Simulation summary

[r2SCAN+rVV10] CsKC4Bi3Se (Pm): bulk modulus = 38 GPa
[MACE-MPA-0+D3(BJ) (machine-learned potential)] Al5N3As2 (C2): bulk modulus = 144 GPa
[r2SCAN+rVV10] Cu (Fm-3m): bulk modulus = 171 GPa [lab value: bulk modulus 140 GPa (cold-drawn)]
[DFT (r2SCAN)] AuCu3-type YIn3 (Pm-3m): bulk modulus = 61 GPa
[r2SCAN+rVV10] MnVSe4 (C2/m): bulk modulus = 41 GPa
[DFT (r2SCAN)] Ba2V2O7 (P-1): bulk modulus = 62 GPa
[DFT (r2SCAN)] Sc5Zr5Ga6 (Amm2): bulk modulus = 97 GPa
[DFT (r2SCAN)] Nb4AlC2S (P-6m2): bulk modulus = 189 GPa